Computed values

With LDA, we obtain for ReAlSi (space group I4mm) a volume of the unit cell (Z = 2) of 79.40 Å³.
With r²SCAN, we obtain for MoTaNbAl9 (space group Fmm2) a unit cell volume of 740.1 Å³ and a number of atoms in the cell of 48.
With PET-OMat-S (machine-learned potential), we obtain for Ba2LaRuO6 (space group R-3) (remark: not the ground state) a conventional cell volume (hexagonal axes, 30 atoms) of 481.4 Å³ and a volume per atom of 16.05 Å³.
Calculations on D024 TiPd3 with vdW-DF2 yield a cell volume of 263.2 Å³ and a number of formula units Z of 4.